First-principles data

crystal; space group; theory; result; observed
BaIn2O4; P21/c, monoclinic; r2SCAN shifted to the HSE06 gap; "refractive index at long wavelengths 2.01; electronic permittivity 4.04; refractive index at 589 nm 2.07; birefringence at long wavelengths 0.014; birefringence at 589 nm 0.016; onset of direct absorption at 1 per μm 3.16 eV"; -
K2Ba(NO2)4; C2/m, monoclinic; r2SCAN shifted to the HSE06 gap; "refractive index at long wavelengths 1.62; electronic permittivity 2.63; refractive index at 589 nm 1.65; birefringence at long wavelengths 0.209; birefringence at 589 nm 0.221; Abbe number 34"; -
C17H11Cl2N3O; P-1, triclinic; r2SCAN+rVV10 shifted to the HSE06 gap; "refractive index at long wavelengths 1.88; electronic permittivity 3.53; refractive index at 589 nm 2.00; birefringence at long wavelengths 0.499; birefringence at 589 nm 0.692; onset of direct absorption at 1 per μm 3.19 eV"; -
C7H11Cl4N2Sb; C2/c, monoclinic; r2SCAN+rVV10 shifted to the HSE06 gap; "refractive index at long wavelengths 1.88; electronic permittivity 3.54; refractive index at 589 nm 1.94; birefringence at long wavelengths 0.175; birefringence at 589 nm 0.206; Abbe number 19"; -
C18H30Br2N6O8; P-1, triclinic; r2SCAN+rVV10 shifted to the HSE06 gap; "refractive index at long wavelengths 1.78; electronic permittivity 3.17; refractive index at 589 nm 1.86; birefringence at long wavelengths 0.432; birefringence at 589 nm 0.566; Abbe number 9.2"; -
CsVH2Cl8; C2/m; r2SCAN+rVV10 shifted to the HSE06 gap; "refractive index at long wavelengths 2.12; electronic permittivity 4.50; refractive index at 589 nm 2.56; birefringence at long wavelengths 0.070; birefringence at 589 nm 0.377; onset of direct absorption at 1 per μm 1.83 eV"; -
La6RuBr10; P-1, triclinic; r2SCAN+rVV10 shifted to the HSE06 gap; "refractive index at long wavelengths 2.76; electronic permittivity 7.61; refractive index at 589 nm 2.29; birefringence at long wavelengths 0.257; birefringence at 589 nm 0.673; onset of direct absorption at 1 per μm 0.82 eV"; -
AlN; -; r2SCAN shifted to the HSE06 gap; "refractive index at long wavelengths 1.99; electronic permittivity 3.97; refractive index at 589 nm 2.03; birefringence at long wavelengths 0.037; birefringence at 589 nm 0.040; Abbe number 45"; refractive index 2.2, electronic permittivity 4.6
NaLi2LaAs2; P-3m1, trigonal; r2SCAN shifted to the HSE06 gap; "refractive index at long wavelengths 3.08; electronic permittivity 9.51; refractive index at 589 nm 3.94; birefringence at long wavelengths 0.006; birefringence at 589 nm 0.243; onset of direct absorption at 1 per μm 1.64 eV"; -
tetragonal La2CoO4; I4/mmm, tetragonal; r2SCAN+U shifted to the HSE06 gap; "refractive index at long wavelengths 2.18; electronic permittivity 4.76; refractive index at 589 nm 2.25; birefringence at long wavelengths 0.059; birefringence at 589 nm 0.055; onset of direct absorption at 1 per μm 3.42 eV"; -
Ba2CrPaS6; P21/c, monoclinic; r2SCAN shifted to the HSE06 gap; "refractive index at long wavelengths 2.70; electronic permittivity 7.31; refractive index at 589 nm 3.13; birefringence at long wavelengths 0.015; birefringence at 589 nm 0.035; onset of direct absorption at 1 per μm 2.30 eV"; -
C7H5Cl5OTi; P-1, triclinic; r2SCAN+rVV10 shifted to the HSE06 gap; "refractive index at long wavelengths 1.93; electronic permittivity 3.72; refractive index at 589 nm 2.03; birefringence at long wavelengths 0.273; birefringence at 589 nm 0.342; Abbe number 10"; -